Simulation summary

Q: What does PBEsol+DMFT give for trigonal Co6RhRu3 (P3m1)?
A: The linear specific heat coefficient γ is 102.7 mJ/(mol K²).

Q: What does r2SCAN give for monoclinic Pt2NiLa6 (P21/c)?
A: The energy above hull (E_hull) is 39 meV atom⁻¹, the atomization energy per atom is 5.05 eV atom⁻¹, the DOS(EF) is 0.92 per eV per atom, the Sommerfeld parameter γ from the bare DOS at EF is 19.44 mJ/(mol K²), the density ρ is 7.74 g cm⁻³ and the formation energy with SOC is -0.637 eV atom⁻¹.

Q: What does r2SCAN+rVV10, quasi-harmonic to first order, at constant pressure, with the electrons' part, if any give for BaGe7P12 (R-3)?
A: The CP (r²SCAN, T = 300 K) is 438 J/(mol K).

Task: estimate the r2SCAN result for Zn2SiO5 (Imm2).
Answer: molar heat capacity at constant volume at 50 K 26.4 J/(mol K), molar heat capacity at constant volume at 100 K 63.2 J/(mol K), molar heat capacity at constant volume at 200 K 111.2 J/(mol K), molar heat capacity at constant volume at 298 K 140.0 J/(mol K), molar heat capacity at constant volume at 600 K 177.6 J/(mol K) and molar heat capacity at constant volume at 1000 K 191.2 J/(mol K)

Task: estimate the r2SCAN+rVV10 result for NiCrTe4 (P2/m).
Answer: energy above hull (E_hull) 23 meV atom⁻¹, atomization energy per atom 3.40 eV atom⁻¹, DOS(EF) 0.34 per eV per atom, Sommerfeld parameter γ from the bare DOS at EF 4.74 mJ/(mol K²), density ρ 7.00 g cm⁻³ and formation energy with SOC -0.294 eV atom⁻¹

Task: estimate the PET-OMAD-S (machine-learned potential) result for NaCl-type tin arsenide (SnAs) (pressurized to 2 GPa).
Answer: orientation-averaged linear thermal expansion coefficient αL(300 K) 14.75 10⁻⁶/K, thermodynamic Grüneisen parameter γth at 300 K 1.944, Cp at 300 K 49.86 J/(mol K) and entropy at 298.15 K 85.22 J/(mol K)

Task: estimate the r2SCAN result for hexagonal Cu2Ca2SbAs (P-6m2).
Answer: energy above hull (E_hull) 26 meV atom⁻¹, atomization energy per atom 3.74 eV atom⁻¹, DOS(EF) 0.03 per eV per atom, Sommerfeld parameter γ from the bare DOS at EF 0.42 mJ/(mol K²), density ρ 5.16 g cm⁻³ and formation energy with SOC -0.842 eV atom⁻¹

Q: What does r2SCAN give for orthorhombic In4PdSr (Cmcm)?
A: The molar heat capacity at constant volume at 50 K is 81.6 J/(mol K), the molar heat capacity at constant volume at 100 K is 124.8 J/(mol K), the molar heat capacity at constant volume at 200 K is 142.8 J/(mol K), the molar heat capacity at constant volume at 298 K is 146.4 J/(mol K), the molar heat capacity at constant volume at 600 K is 148.8 J/(mol K) and the molar heat capacity at constant volume at 1000 K is 149.4 J/(mol K).